| formula | symmetry | functional | pressure coefficient of the band gap dE_g/dP [meV/GPa] | computed derivative of the band gap with respect to ln V [eV] | computed logarithmic volume derivative of the minimum direct bandgap [eV] | fractional change in magnetic moment per fractional change in volume | bulk modulus B [GPa] |
|---|---|---|---|---|---|---|---|
| Fe<sub>9</sub>O<sub>10</sub> | P-1 | r2SCAN+U | -12.3 | 2.02 | 0.18 | 0.11 | 164 |
| C<sub>4</sub>H<sub>7</sub>CuNO<sub>5</sub> | P2<sub>1</sub>/c | r2SCAN+rVV10 | -12.7 | 0.31 | 0.09 | 0.02 | 24.1 |